Calculated properties

With PBEsol, we obtain for BeRb4P2 [No. 166] a unit cell volume (hexagonal axes) of 733.2 Å³ and a number of atoms in the cell of 21. Calculations on Ba2LiNaH6 [No. 225] with r2SCAN yield a unit cell volume of 555.6 Å³, a number of formula units Z of 4 and a volume per atom of 13.89 Å³. Calculations on Co6Al2C [P4/mmm] with PBEsol yield a unit cell volume (Z = 1) of 93.09 Å³. Calculations on TlI-type SnS with rVV10 yield a unit cell volume (8 atoms) of 202.9 Å³. Calculations on Be [P63/mmc] with PBEsol yield a unit cell volume of 15.66 Å³ and a number of atoms in the cell of 2. With r2SCAN+rVV10, we obtain for BiSnLa [No. 63] a unit cell volume of 372.8 Å³ and a number of atoms in the cell of 12. With HSE06+D3, we obtain for ZrRb2Cl6 [No. 148] a unit cell volume (hexagonal axes) of 816.8 Å³ and a number of formula units Z of 3. With HSE06, we obtain for aragonite (CaCO3) a unit cell volume of 228.2 Å³, a number of atoms in the cell of 20 and a volume per atom of 11.41 Å³. With r2SCAN+rVV10, we obtain for V3Se2S4 [No. 156] a unit cell volume of 172.2 Å³ and a number of atoms in the cell of 9. With r2SCAN, we obtain for TaTi5 [No. 189] a unit cell volume (6 atoms) of 104.9 Å³. With SevenNet-l3i5 (machine-learned potential), we obtain for AgLi3Te [No. 176] a unit cell volume of 232.2 Å³ and a number of formula units Z of 2. Calculations on WMo [P4/nmm] with PBEsol yield a unit cell volume (4 atoms) of 62.05 Å³.